Computed values

compound; space group; functional; conventional cell volume [Å³]; number of atoms in the cell
BSeTiZr; P-6m2; LAK; 131.5; 8